Task: estimate the r²SCAN result for Zr₃NbC₂N₂ [R3̄m].
Answer: occupation n_2p per N atom 4.2 and centroid of the occupied N 2p PDOS (EF = 0) -5.11 eV

Task: estimate the GGA-PBEsol result for Mg₂Rh₆C [Fm3̄m].
Answer: lowest q = 0 optical phonon frequency ν_opt (minus sign if imaginary) 105.9 1/cm, dimensionless electron–phonon coupling λel-ph 0.245 and electron MFP at room temperature 7.757 nm

Task: estimate the r2SCAN+rVV10 result for CsAgZrSe₂S [P2₁/m].
Answer: E_hull 18 meV per atom, atomisation energy per atom 4.38 eV/atom and D_calc 5.24 g/cm^3

Task: estimate the GGA-PBEsol result for W₂Mo₂Re [I4/mmm].
Answer: D_calc 16.15 g/cm^3, formation energy with respect to competing phases 58 meV per atom and electronic DOS g(EF) 0.82 per eV per atom

Q: What does r2SCAN+rVV10 give for Ca₃BiP [Pm3̄m]?
A: The ⟨q_Bader⟩(Ca) is 1.41 e, the ⟨q_Bader⟩(Bi) is -2.04 e and the ⟨q_Bader⟩(P) is -2.17 e.

Task: estimate the r2SCAN+rVV10 result for SrPb₃S₄ [Cmmm].
Answer: atomic volume 26.5 A^3/atom

Task: estimate the DFT-LDA result for MgCu₃B [Pm3̄m] (remark: without LO-TO splitting).
Answer: highest Γ-point phonon frequency 669 1/cm

Task: estimate the PET-OMat-S (machine-learned potential) result for CoAu₂Zn₅ [I4/mmm].
Answer: atomic volume 14.7 A^3/atom

Q: What does r2SCAN+U give for Li₂CrO₃ [C2/c]?
A: The D_calc is 3.19 g/cm^3 and the formation energy with respect to competing phases is 3 meV per atom.

Task: estimate the PBEsol+U result for the (001) surface of VO [P4/nmm] (8.9 Å film) (remark: doubtful: it includes the strain energy of another functional's geometry).
Answer: surface energy -1.24 J m-2

Q: What does GGA-PBEsol give for Ir₅Pd [P4/mmm]?
A: The bulk modulus is 346 GPa.

Task: estimate the Stillinger-Weber (force field) result for Hg5S2Se3 [I-4m2].
Answer: C44 25.10 GPa, ν (Hill average) 0.340, longitudinal wave velocity of the polycrystalline aggregate 3.255 km/s, polycrystalline shear wave velocity 1.604 km/s and θD from elastic constants 179.0 K

Q: What does r²SCAN give for a Na₃BN₂(0 0 1) slab [P2₁/c]?
A: The surface ionization potential is 2.50 eV.

Q: What does r2SCAN+rVV10 give for BaSrZnSe₃ [Pnma]?
A: The atomic volume is 28.1 A^3/atom.

Task: estimate the GGA-PBE result for Ni3(BO3)2 [Pnnm].
Answer: Ni spin moment 1.55 μ_B

Task: estimate the r²SCAN result for a TiAl3-type VPt₃(0 0 1) slab (a half layer of Pt termination above VPt).
Answer: work function φ 4.87 eV

Task: estimate the r²SCAN result for Hf₃SiC₂ [P6₃/mmc].
Answer: atomic volume 14.5 A^3/atom

Q: What does r2SCAN+rVV10 give for Ba₂AlS₄ [P1̄]?
A: The nearest-neighbour S–S distance is 2.10 Å, the dNN(Al–S) is 2.20 Å and the dNN(Ba–S) is 3.11 Å.

Task: estimate the r2SCAN+rVV10 result for Ba6AsP2Cl3 [C2/m].
Answer: average Bader volume of Ba 29.9 Å3, average Bader volume of As 46.1 Å3, average Bader volume of P 43.2 Å3 and average Bader volume of Cl 36.7 Å3

Task: estimate the GGA-PBEsol result for TiAgSn [F4̄3m] (remark: not the ground state).
Answer: lowest q = 0 optical phonon frequency ν_opt (minus sign if imaginary) 165.0 1/cm

Task: estimate the r2SCANh result for CeRhAs [Pnma].
Answer: total magnetic moment per atom 0.01 μB per atom

Q: What does r2SCAN+rVV10 give for BaLaGa [P4/nmm]?
A: The exfoliation energy per unit area is 44.7 meV/Å^2, the energy of exfoliation is 122 meV per atom, the monolayer density of states at the Fermi level is 0.81 per eV per atom, the work function W of the 2D sheet is 2.73 eV and the net magnetisation M of the isolated layer is 0.36 μB per formula unit.

Task: estimate the HSE06 with spin–orbit coupling result for Si₇C [P4̄3m].
Answer: S_undoped(300 K) -45 μV/K, S_undoped(600 K) 8 μV/K and S_undoped(900 K) 29 μV/K

Task: estimate the r²SCAN result for Ca₂Ir₇Al₁₂ [P6̄] (remark: metallic, and in good metals electrons carry most of the heat).
Answer: bulk/shear modulus ratio 2.93, longitudinal sound velocity vL 4.94 km/s, vt 2.39 km/s, average sound velocity 2.69 km/s, Debye characteristic temperature 316 K and amorphous limit of the lattice thermal conductivity 0.84 W/m-K